Simulation summary

Calculations on the (100) face of CoAuCu4Sn6 [C2/m] (6.2-Å-thick slab) with DFT-HSE06 (remark: doubtful: it includes the strain energy of another functional's geometry) yield a surface energy per unit area of 0.96 J/m^2.
Calculations on La2RhAuGa [P21/m] with DFT-r2SCAN yield a product of resistivity and electron mean free path along the least favourable axis of 26.8 ×10⁻¹⁶ Ω m².
With SevenNet-l3i5+D3(BJ) (machine-learned potential), we obtain for Mg2Ge2P3As [C2] a ΔH_f of -0.28 eV/atom.
With DFT-r2SCAN, we obtain for LaCu2Zn2 [I4/mmm] a lowest Γ-point phonon frequency excluding acoustic modes (imaginary reported as negative) of 88.46 cm⁻¹.
With DFT-r2SCAN, we obtain for Mg6InSn12 [R-3] a Sn 5p PDOS per atom integrated over occupied states of 2.7 and a centroid of the occupied Sn 5p PDOS (E_F = 0) of -3.03 eV.
Calculations on the Cl_i defect in DyAl3Cl12 [P3112] with r2SCAN+rVV10 with HSE06 band edges (remark: 4f levels left out) yield a donor level (0/+1) above E_v of 1.37 eV, a donor level (0/+1) below E_c of 4.33 eV, an acceptor level (-1/0) above E_v of 1.41 eV and an acceptor level (-1/0) below E_c of 4.29 eV.
With DFT-PBEsol, we obtain for PbLaO2F [P21/m] a calculated bandgap energy of 2.69 eV.
With DFT-HSE06, we obtain for the (Ta_Hf + Al_Hf) complex in ordered Hf0.5Zr0.5O2 [Pc] (alloy in an ordered configuration) (remark: the host may rearrange around Al_Hf–Ta_Hf(+2); the host may rearrange around Al_Hf(+1)) a binding energy E_b (isolated defects minus complex) for Fermi level at the host's own trapped hole's level of 0.14 eV.
Calculations on Nb on Hf's site in Ag2HfF6 [P-62m] with r2SCAN with HSE06 band edges (remark: further charges may be stable) yield an unpaired-electron count n_unp at a net charge of +1 of 0.00 and an unpaired-electron count n_unp at a net charge of 0 of 1.
With DFT-HSE06, we obtain for Ca2ScSe3 [Immm] a Debye temperature from elastic wave velocities of 358.7 K.
With r2SCAN with HSE06 band edges, we obtain for the Va_O defect in tetragonal DyNbO4 (remark: further charges may be stable) an unpaired-electron count n_unp at a net charge of +2 of 0.00, an unpaired-electron count n_unp at a net charge of +1 of 1 and an unpaired-electron count n_unp at a net charge of 0 of 0.00.
With DFT-r2SCAN, we obtain for NbV2W3Mo6 [Cmmm] a CIELAB lightness L* of 81, a CIE 1976 a* coordinate of 1, a CIELAB b* (+ yellow, − blue) of 0.00 and a CIELAB chroma C* of 1.
Calculations on Ta2Nb2C3 [C2/m] with DFT-PBEsol yield an average DOS within approximately ±0.2 eV of the Fermi level of 0.368 states/eV per atom.
With r2SCAN+rVV10, we obtain for La6AsP2Te3 [C2/m] a Fermi-level DOS including spin-orbit effects of 0.43 per eV per atom.
Calculations on ordered ZrSe0.5S1.5 [C2/m] with r2SCAN+rVV10 yield a B_0 of 34 GPa.
With r2SCAN+U+rVV10, we obtain for Rb2NiMnCl6 [R-3m] a total magnetic moment per atom of 0.30 μB per atom.
Calculations on AsP [P-3m1] (at 2 GPa) with r2SCAN+D3(BJ) yield a lowest Γ-point phonon frequency excluding acoustic modes (imaginary reported as negative) of 53.14 cm⁻¹.
With DFT-HSE06, we obtain for SrB5C2N2H3 [Cm] a cell volume per atom of 9.5 A^3/atom.
Calculations on SrCaMg2Ag4 [R-3m] with DFT-r2SCAN yield an imaginary part of the dielectric constant due to interband transitions at 0.5 eV of 51, an imaginary part of the dielectric constant due to interband transitions at 0.75 eV of 31, an imaginary part of the dielectric constant due to interband transitions at 1 eV of 19, an imaginary part of the dielectric constant due to interband transitions at 1.25 eV of 11, an imaginary part of the dielectric constant due to interband transitions at 1.5 eV of 7.4 and an imaginary part of the dielectric constant due to interband transitions at 2 eV of 5.2.
Calculations on C10H20MgO12 [P-1] with r2SCAN+rVV10 yield a ΔH_f of -0.83 eV/atom.
With r2SCAN and r2SCAN+rVV10, we obtain for In2S3 [P61] a highest polar longitudinal optical phonon frequency of 361 cm⁻¹.
Calculations on Ag2CdPbS2Se2 [Fmm2] (+2.4% [100]/[010] shear strain) with DFT-PBEsol yield a lowest Γ-point phonon frequency excluding acoustic modes (imaginary reported as negative) of 30.87 cm⁻¹.
With r2SCAN+U, we obtain for CoTeO3 [Pnma] a vibrational Helmholtz free energy at 50 K of 59 meV atom⁻¹, a vibrational Helmholtz free energy at 100 K of 57 meV atom⁻¹, a vibrational Helmholtz free energy at 200 K of 47 meV atom⁻¹, a vibrational Helmholtz free energy at 298 K of 28 meV atom⁻¹, a vibrational Helmholtz free energy at 600 K of -67 meV atom⁻¹ and a vibrational Helmholtz free energy at 1000 K of -249 meV atom⁻¹.
Calculations on rankinite (Ca3Si2O7) with DFT-r2SCAN yield an ω_max of 1057 cm⁻¹, a frequency of the highest longitudinal optical (LO) mode at the Γ point of 1057 cm⁻¹, a mean phonon frequency of 429 cm⁻¹, an equivalent Debye temperature for the first phonon frequency moment of 822 K, a width of the widest forbidden frequency range between phonon bands of 164 cm⁻¹ and an energy of zero-point lattice vibrations of 79.7 meV atom⁻¹.
With DFT-r2SCAN, we obtain for Ag2ZnSiS4 [Pmn21] (remark: signs depend on the cell's orientation) an ionic contribution to the Pockels coefficient r33 of -1.14 pm/V, an ionic contribution to the Pockels coefficient r23 of 0.90 pm/V, an ionic contribution to the Pockels coefficient r42 of 0.56 pm/V, an ionic contribution to the Pockels coefficient r51 of 1.02 pm/V and an ionic contribution to the Pockels coefficient r13 of 0.47 pm/V.
With r2SCAN+rVV10 with HSE06 band edges, we obtain for monoclinic InTaO4(110) covered by fcc Al(111) (remark: this method failed a lab check: a barrier's change between two metals on one substrate) an n-type barrier height of 0.75 eV and a p-type barrier height of 4.61 eV.
In the lab, unstrained ZnS (8H, P63mc) shows a band gap of 3.83 eV. With DFT (LDA), we obtain for 8H-ZnS (ε_biax = -1.2% in the (11-20) plane) a calculated bandgap energy of 2.08 eV.
Calculations on the (100) surface of RbMnSe2 [I-4m2] (3.9 Å film) with vdW-DF-cx yield an electron work function of 4.33 eV.
Calculations on Ba6Pt2PI3 [C2/m] with r2SCAN+rVV10 yield a cell volume per atom of 38.7 A^3/atom.
With DFT-HSE06, we obtain for VRh [P2/m] (ε_biax = +1% in the (001) plane) a lowest Γ-point phonon frequency excluding acoustic modes (imaginary reported as negative) of 121.7 cm⁻¹.
Calculations on the Sb_P defect (8-fold site) in La2ScRh4P3 [P-4m2] (1 out of 12) with DFT-PBEsol yield an average DOS within approximately ±0.4 eV of the Fermi level of 0.605 states/eV per atom.
With DFT-r2SCAN, we obtain for the (11-23) surface of Rh2Ge3 [R-3c] an electron work function of 4.52 eV.